{"formula": "tetragonal InZrN₂", "sg": "P4/mmm, #123", "xc": "DFT (LDA)", "remark": "doubtful: it includes the strain energy of another functional's geometry", "ΔE_mix vs. Fm3̄m ZrN and Fm3̄m InN [meV atom⁻¹]": 192.6}